{"compound": "BaMg2Cl6", "space_group": "P-31m", "system": "(10-11) surface", "method": "band alignment in G0W0 (on r²SCAN's bands)", "remark": "about 0.4 eV less on a face of like energy", "IP (G0W0, most stable surface) [eV]": 10.08, "electron affinity χ of the lowest-energy surface from G_0W_0 [eV]": 1.40}
{"compound": "trigonal SrSiTeO6", "space_group": "P312, No. 149", "system": "(2-1-12) surface plane", "method": "band alignment in G0W0 (on r²SCAN's bands)", "remark": "about 3.2 eV less on a face of like energy", "IP (G0W0, most stable surface) [eV]": 9.01, "electron affinity χ of the lowest-energy surface from G_0W_0 [eV]": 2.30}